Simulation summary

Calculations on Al4SnSiO10 in Amm2, #38 with DFT (PBEsol) yield a unit cell volume of 324.8 Å³ and a number of atoms in the cell of 32.
Calculations on TaNb7 in I4/mmm, #139 with DFT (PBEsol) yield a unit-cell volume (16 atoms) of 280.4 Å³ and a volume per atom of 17.53 Å³.
With DFT (PBEsol), we obtain for SrAg2Au3 in Cmmm, #65 a unit cell volume (12 atoms) of 251.6 Å³.
Calculations on Mn5Co in Amm2, #38 with DFT (PBEsol) yield a conventional cell volume (Z = 2) of 122.4 Å³.